Crystal  Symmetry  Theory  Result
BeAg2SnTe4  I-4  DFT-r2SCAN  conventional cell volume (16 atoms) 485.0 Å³
Be1 C1 N2  I-42d, no. 122  DFT-r2SCAN  cell volume 301.4 Å³; number of formula units Z 8; volume per atom 9.420 Å³
Ge1 Mo1 V6  Pm-3, no. 200  PET-OMAD-S (machine-learned potential)  conventional cell volume (Z = 1) 107.5 Å³
titanium tin carbide MAX phase  -  DFT-r2SCAN  cell volume V (8 atoms) 119.0 Å³